First-principles data

According to HSE06 with spin–orbit coupling, holes in the valence band of HgGeTe (P3m1) has a thermoelectric power (TEP) at 300 K with doping of 1e+18 per cubic centimetre of -6 uV/K, a thermoelectric power (TEP) at 300 K with doping of 1e+19 per cubic centimetre of -6 uV/K, a thermoelectric power (TEP) at 300 K with doping of 1e+20 per cubic centimetre of -6 uV/K and a thermoelectric power (TEP) at 300 K with doping of 1e+21 per cubic centimetre of -5 uV/K.
According to r2SCAN meta-GGA, the (100) surface of Sr2MgAu4Al3 (P-4m2) (ending in SrMgAu2Al over SrAu2Al2 and, on the other side, ending in SrAu2Al2 over SrMgAu2Al) has a γ_avg of 0.92 J/m^2 and an average of the principal surface stresses (mean of both faces, tension positive) of 0.4 N/m.
At the r2SCAN with spin–orbit coupling level, n-type carriers in aluminum molybdenum oxide Al₂MoO₆ (P4₂/mnm) (remark: The undoped crystal's own electrons and holes change the coefficient by 10 μV/K or more up to 10¹⁸ per cm³ at 900 K, and the second set's often at heavier doping and lower temperature too. Those values hang on the gap, and on giving electrons and holes the same relaxation time. r2SCAN usually makes a gap too narrow. HSE06 gives these bands a gap of 2.21 eV) shows a thermoelectric power (TEP) at 600 K with doping of 1e+18 per cubic centimetre of -620 uV/K, a thermoelectric power (TEP) at 600 K with doping of 1e+19 per cubic centimetre of -422 uV/K, a thermoelectric power (TEP) at 600 K with doping of 1e+20 per cubic centimetre of -231 uV/K and a thermoelectric power (TEP) at 600 K with doping of 1e+21 per cubic centimetre of -85 uV/K.
At the r2SCAN meta-GGA level, the Sc-Zn compound ScZn₂ (P-62m) shows an electric field gradient (EFG) Vzz at scandium nuclei of 1.45 ×10²¹ V/m², a ηQ(Sc) of 0.84, a magnitude of e²qQ/h at the Sc site of 7.74 MHz and a position of the highest-frequency peak in the scandium NQR spectrum of 1.53 MHz.
According to DFT (PBE), A15 Zr₃Au has a formation energy of -0.36 eV per atom.
According to r2SCAN+rVV10, C₁₄H₁₂InN₅O₈ (Aea2) has a m*h,a of 5.6 m_0, a mh* along c of 5.8 m_0 and a hole effective mass along [010] of 22 m_0.
At the DFT (PBEsol) level, ordered Ge₀.₁Sn₀.₉ (R3m) (ε_biax = -1.5% in the (0001) plane) shows a calculated band gap Eg of 0.00 eV.
At the r2SCAN meta-GGA level, the Hf-Mo-Au compound Hf₄MoAu₃ (P4/mmm) shows a bare plasma frequency ωpl of 4.12 eV, a root-mean-square Fermi velocity of 3.99 ×10⁵ m/s, a resistivity–mean free path product (ρλ) of 12.2 ×10⁻¹⁶ Ω m², a lowest plasma frequency ωp of 3.67 eV, a ħω_p (max) of 4.33 eV and a ρλ product along the best axis of 11.2 ×10⁻¹⁶ Ω m².
According to DFT-LDA, ordered Cd₀.₅Zn₀.₅Se₀.₅Te₀.₅ (I2₁2₁2₁) (P = 8 GPa) has a calculated band gap Eg of 0.73 eV.
At the r2SCAN+rVV10 level, SrF₂ (111) on FeSe₂ (010), lattice match 2 shows a W_sep of 0.436 J/m^2, a closest atomic contact across the interface of 1.97 angstrom and an interface dipole (ID) of -1.13 eV.
According to r2SCAN meta-GGA, the Sc-Cu-Ga compound ScCu₃Ga₂ (P6₃/mmc) has a principal plasma energy ratio ħω_p,mid/ħω_p,max of 1, a flat-surface solar absorptance of 35 %, a visible light transmittance of a film 10 nm thick of 23 %, a Q_LSP (−ε′/ε″) at 633 nm of 0.36, a reflectivity R(λ = 633 nm) of 60 % and a polarised reflectance contrast ΔR at 633 nm of 15 points.
According to r2SCAN+rVV10 with HSE06 band edges, a Cl substitutional on Se in gallium selenide GaSe₂ (P1) (Wyckoff position 1a (0.5, 0.89, 0.24)) has a zero-phonon energy for electron capture at a centre of charge 0 of 1.03 eV and a classical nonradiative multiphonon (NMP) barrier for electron capture in charge state 0 of 0.00 eV.